BeGeN₂ (space group P4̄2c, No. 112), temperature: 300 | Boltzmann equation in PET-MAD, on a structure that the potential relaxed and DFT didn't | τ_4ph⁻¹/τ_tot⁻¹ for heat-carrying phonons at T = 300 K (machine-learned potential, Boltzmann equation) 1.2 % | Λ at κ_cum/κ_L = 0.5 (MLP-based phonon BTE, 300 K) 203.9 nm | lattice thermal conductivity along the a axis at 300 K from the Boltzmann transport equation with a machine learning interatomic potential 68.00 W/(m K) | bb component of the lattice thermal conductivity tensor at 300 K (BTE with MLIP force constants) 68.00 W/(m K) | lattice thermal conductivity κ_L in the c direction at 300 K from the phonon BTE with a machine learning interatomic potential 82.13 W/(m K)